Computed values

When ScWN3 [R3c] is calculated with DFT (PBEsol) (remark: doubtful), the direction-averaged hole mass mh (harmonic mean) is 0.746 m_e.
We ran r2SCAN with HSE06 band edges on Sr vacancy in Sr3B2S6 [C2/c] (site 4e at 0 0.02 0.25, in the growth that favours it most) and found that its E_form at the VBM (q = +2) is 1.07 eV, its E_form at the VBM (q = 0) is 1.45 eV, its E_form at the VBM (q = -1) is 2.23 eV and its E_form at the VBM (q = -2) is 3.45 eV.